DFT results

Q: What does r²SCAN give for Sc8C2Bi3Pb in Amm2?
A: The unit cell volume is 610.9 Å³ and the number of atoms in the cell is 28.

Task: estimate the PBEsol result for BaCa2S3 in Immm.
Answer: volume of the conventional unit cell 307.3 Å³ and number of atoms in the cell 12

Task: estimate the r²SCAN result for RhV2Se4 in C2/m.
Answer: unit-cell volume 261.9 Å³ and number of atoms in the cell 14

Task: estimate the r²SCAN result for LiCa2In in Fm-3m.
Answer: unit cell volume 459.4 Å³ and number of formula units Z 4